{"formula": "Hf2CS2", "sg": "I4/mmm", "xc": "DFT (LDA)", "cell volume (10 atoms) [Å³]": 193.0}
{"formula": "Ti2GaN", "sg": "R-3m, No. 166", "xc": "TM", "cell volume (hexagonal axes, Z = 3) [Å³]": 154.3}
{"formula": "TiPtAu", "sg": "P4/nmm, No. 129", "xc": "DFT-HSE06", "cell volume (Z = 2) [Å³]": 96.36}
{"formula": "ordered Si1.5Ge1.5N4", "sg": "R3, No. 146", "xc": "DFT-PBEsol", "cell volume (hexagonal axes) [Å³]": 443.0, "number of atoms in the cell": 42, "volume per atom [Å³]": 10.55}
{"formula": "MgAl2ZrO6", "sg": "P4/mmm", "xc": "PET-OMat-S+D3(BJ) (machine-learned potential)", "cell volume [Å³]": 95.56, "number of atoms in the cell": 10}
{"formula": "YRhH6", "sg": "R-3m, No. 166", "xc": "DFT-r2SCAN", "cell volume (hexagonal axes, Z = 3) [Å³]": 197.3}
{"formula": "nitryl hexafluorobromate", "sg": "C2/m, No. 12", "xc": "r2SCAN+D4", "cell volume (Z = 2) [Å³]": 265.2}
{"formula": "HfPdAuIn", "sg": "Imm2, No. 44", "xc": "DFT-r2SCAN", "cell volume (8 atoms) [Å³]": 146.3}
{"formula": "Rh3Co3Al2", "sg": "P-6m2", "xc": "DFT (LDA)", "remark": "doubtful", "cell volume [Å³]": 95.66, "number of formula units Z": 1}
{"formula": "lithium niobite (LiNbO2)", "xc": "r2SCANh", "cell volume [Å³]": 75.60, "number of formula units Z": 2, "volume per atom [Å³]": 9.450}
{"formula": "RuPtAgAl", "sg": "F-43m, No. 216", "xc": "DFT-r2SCAN", "remark": "doubtful", "cell volume (16 atoms) [Å³]": 243.6}
{"formula": "ordered TaZrGe0.5Si0.5", "sg": "P4mm, No. 99", "xc": "DFT-PBEsol", "cell volume [Å³]": 105.0, "number of atoms in the cell": 6}
{"formula": "copper antimony diselenide", "sg": "R3m, No. 160", "xc": "DFT-PBEsol", "cell volume (hexagonal axes, 12 atoms) [Å³]": 299.7}
{"formula": "GeSiC2", "sg": "P-4m2", "xc": "PBE+D3", "cell volume [Å³]": 44.82, "number of atoms in the cell": 4, "volume per atom [Å³]": 11.20}
{"formula": "Tb2Ir3Si5", "sg": "Ibam, No. 72", "xc": "DFT-r2SCAN", "cell volume (40 atoms) [Å³]": 660.8}
{"formula": "TiB2", "sg": "R-3m", "xc": "DFT-PBE", "cell volume (hexagonal axes, 18 atoms) [Å³]": 168.5}